Calculated properties

Eu3IF5 (#187) by r2SCAN+rVV10 -> computed minimum vertical gap between the valence and conduction bands 1.12 eV
La2BrCl2 (#12) by DFT-r2SCAN -> computed minimum vertical gap between the valence and conduction bands 0.49 eV
TiMoBr6 (#84) by r2SCAN+U+rVV10 -> computed minimum vertical gap between the valence and conduction bands 1.60 eV
LiMnP (Pnma) by DFT-HSE06 -> computed minimum vertical gap between the valence and conduction bands 1.77 eV, mass density 3.20 g/cm³; vs measured: LiMnP (LiMnP type, P4/nmm): density 3.05 g/cm³ (measured density)
Pa2ZnAs4 (#122) by DFT-HSE06 -> computed minimum vertical gap between the valence and conduction bands 0.39 eV
Ba2AgSb (#225) by DFT-HSE06 -> computed minimum vertical gap between the valence and conduction bands 0.90 eV
TaNS (#59) by r2SCAN+rVV10 -> computed minimum vertical gap between the valence and conduction bands 1.14 eV
CoSb2O3Br2 (#2) by r2SCAN+U+rVV10 -> computed minimum vertical gap between the valence and conduction bands 2.92 eV
BaThO3 (#74) by DFT-HSE06 -> computed minimum vertical gap between the valence and conduction bands 5.11 eV
KAuO (I4/mmm) by DFT-HSE06 -> computed minimum vertical gap between the valence and conduction bands 3.03 eV
O2H5Cl (C2/m), no spin by optB86b-vdW -> computed minimum vertical gap between the valence and conduction bands 4.72 eV
olivine NaYGeO4 by DFT-HSE06 -> computed minimum vertical gap between the valence and conduction bands 5.70 eV